Sc6SbAs3S2 [P-1], neutral N interstitial, 36-atom cell, from the pure elements by r2SCAN+SOC (remark: doubtful: it includes the strain energy of another functional's geometry) => formation energy 0.62 eV